DFT results

Task: estimate the r2SCAN with spin-orbit coupling, self-consistent result for vanadium monosulfide [P63/mmc].
Answer: magnetic anisotropy constant K (r²SCAN, self-consistent) -0.25 MJ/m³ and MCA energy per magnetic atom calculated self-consistently with r²SCAN -0.049 meV

Task: estimate the r2SCAN with spin-orbit coupling, self-consistent result for TaFe3 [P4/mmm].
Answer: magnetic anisotropy constant K (r²SCAN, self-consistent) -5.04 MJ/m³ and MCA energy per magnetic atom calculated self-consistently with r²SCAN -0.548 meV